Formula & Symmetry & Method & Result \\
\hline
Sr(O$_2$)Br$_2$ & C2/m & r2SCAN+rVV10 & unit cell volume (Z = 2) 299.2 Å³; volume per atom 29.92 Å³ \\
TiRuNi2Si5 & P3m1 & r²SCAN & unit cell volume 126.4 Å³; number of formula units Z 1 \\
Na6TlSr18Ru5O36 & P-3 & r²SCAN & conventional cell volume (Z = 1) 936.5 Å³ \\
CeIrGa$_3$ & Fmm2 & r²SCAN & volume of the conventional unit cell (20 atoms) 379.5 Å³ \\
wurtzite gallium nitride & - & r²SCAN & unit cell volume (Z = 2) 45.75 Å³ \\
VFeGa & I4mm & PET-OMat-S (machine-learned potential) & volume of the unit cell 76.65 Å³; number of formula units Z 2 \\
PtNiAl$_2$ & Pmn2$_1$ & GGA-PBEsol & volume of the conventional unit cell 108.8 Å³; number of formula units Z 2; volume per atom 13.60 Å³ \\
BeCuSn$_2$As$_4$ & I-42m & MACE-MPA-0 (machine-learned potential) & volume of the conventional unit cell 379.2 Å³; number of formula units Z 2; volume per atom 23.70 Å³ \\
γ-magnesium hydride & - & r²SCAN & conventional cell volume 117.6 Å³; number of formula units Z 4 \\
Si$_8$C$_2$SnGe$_5$ & Fmm2 & PET-MAD-S 1.6 (machine-learned potential) & unit cell volume 1195 Å³; number of formula units Z 4 \\
HfIn & Pnma & GGA-PBEsol & cell volume 175.1 Å³; number of atoms in the cell 8; volume per atom 21.89 Å³ \\
LiSrAs & Pnma & r²SCAN & unit cell volume 278.5 Å³; number of atoms in the cell 12 \\
Mg$_2$TaPt$_3$ & P4/mmm & r²SCAN & unit cell volume (Z = 1) 94.38 Å³ \\
Rh2GaGe & Fm-3m & HSE & unit cell volume 220.1 Å³; number of formula units Z 4; volume per atom 13.76 Å³ \\
SrC$_2$O$_5$ & C2 & HSE & unit cell volume (Z = 2) 224.3 Å³; volume per atom 14.02 Å³ \\
InGaS$_2$ & P-6m2 & MACE-MPA-0+D3(BJ) (machine-learned potential) & unit cell volume (8 atoms) 194.3 Å³ \\
Ba2ScTaO6 & P4/mmm & MACE-MPA-0 (machine-learned potential) & unit cell volume (Z = 1) 145.0 Å³; volume per atom 14.50 Å³ \\
CsBr$_2$F & P4/mmm & GGA-PBEsol & volume of the conventional unit cell 130.2 Å³; number of formula units Z 1 \\
LaAu2Ge2 & P4/nmm & r²SCAN & unit cell volume 210.7 Å³; number of formula units Z 2 \\
BaAu$_2$SiTe$_4$ & I-42m & r2SCAN+rVV10 & unit cell volume (Z = 2) 494.4 Å³ \\
Sn$_6$SbAs$_3$ & R-3m & r2SCAN+D3(BJ) & conventional cell volume (hexagonal axes) 939.5 Å³; number of formula units Z 3; volume per atom 31.32 Å³ \\
Sr$_3$Hg$_2$P$_4$ & C2/m & r2SCAN+rVV10 & cell volume V 439.6 Å³; number of formula units Z 2; volume per atom 24.42 Å³ \\
CsCoO$_2$ & C2/c & r²SCAN & unit cell volume 610.6 Å³; number of formula units Z 8 \\
InGa$_{10}$N$_{11}$ & Imm2 & r²SCAN & volume of the conventional unit cell 515.2 Å³; number of atoms in the cell 44; volume per atom 11.71 Å³ \\
Ag$_3$SeF$_2$ & Immm & r2SCAN+SOC & cell volume V 201.1 Å³; number of atoms in the cell 12; volume per atom 16.76 Å³ \\
Mg$_{31}$BAsSe$_{31}$ & R3m & HSEsol & unit-cell volume (hexagonal axes) 4888 Å³; number of formula units Z 3; volume per atom 25.46 Å³ \\
Hf2MoN3 & P-3m1 & SevenNet-0 (machine-learned potential) & cell volume V 67.27 Å³; number of atoms in the cell 6 \\
BaTaPO$_2$ & P4/mmm & GGA-PBEsol & unit cell volume 84.46 Å³; number of formula units Z 1; volume per atom 16.89 Å³ \\
Sc5CoAg2 & Pbam & r²SCAN & conventional cell volume 320.2 Å³; number of formula units Z 2 \\
Mg4Sc4CoNi & Cmmm & MACE-MPA-0 (machine-learned potential) & cell volume (20 atoms) 406.6 Å³ \\
rutile GeO2 & P42/mnm & r²SCAN & unit cell volume 56.03 Å³; number of formula units Z 2 \\
silicon clathrate V & - & r²SCAN & conventional cell volume 1583 Å³; number of atoms in the cell 68 \\